Simulation summary

Crystal & Space group & Theory & Phonon entropy Sph(50 K) [J/(mol K)] & Phonon entropy Sph(100 K) [J/(mol K)] & Phonon entropy Sph(200 K) [J/(mol K)] & Phonon entropy Sph(298 K) [J/(mol K)] & Phonon entropy Sph(600 K) [J/(mol K)] & Phonon entropy Sph(1000 K) [J/(mol K)] \\
\hline
monoclinic P₂Pd & C2/c, no. 15 & r2SCAN & 4.2 & 17.1 & 45.3 & 68.7 & 116.4 & 153.3 \\
rhombohedral MgMn₃NiO₈ & R-3m, no. 166 & r2SCAN+U & 6 & 30 & 104 & 182 & 369 & 525 \\
cubic Cr₄Se₈Si & F-43m, no. 216 & r2SCAN & 38 & 130 & 294 & 410 & 627 & 790 \\
orthorhombic BeS₂Zn & Pna2₁, no. 33 & r2SCAN & 5.6 & 22.0 & 58.0 & 87.6 & 150.0 & 199.2 \\
orthorhombic Ba₄Cu₂O₉Sc₂ & Fmmm, no. 69 & r2SCAN & 41 & 136 & 313 & 447 & 717 & 928 \\
tetragonal Bi₂Ca₂OSr₂ & I4/mmm, no. 139 & r2SCAN+rVV10 & 39.2 & 107.1 & 205.1 & 270.2 & 388.5 & 477.4 \\
SrLaCoO4 & I4mm & r2SCAN+U & 7.7 & 35.0 & 97.3 & 149.1 & 257.6 & 343.7 \\
La2ZnIrO6 & P21/c & r2SCAN & 19 & 67 & 161 & 237 & 394 & 517 \\
monoclinic Ba₂CCl₂N₂ & C2/m, no. 12 & r2SCAN+rVV10 & 29.4 & 81.2 & 161.7 & 216.3 & 322.0 & 405.3 \\
C54 Ge₂Ti & Fddd, no. 70 & r2SCAN & 5.7 & 26.1 & 63.9 & 90.9 & 141.0 & 178.8 \\
tetragonal O₅TaV & P4/n, no. 85 & r2SCAN & 10.5 & 35.7 & 90.3 & 136.5 & 237.3 & 321.3 \\
triclinic CaFeO₇P₂ & P-1, no. 2 & r2SCAN+U & 12 & 46 & 121 & 186 & 334 & 462 \\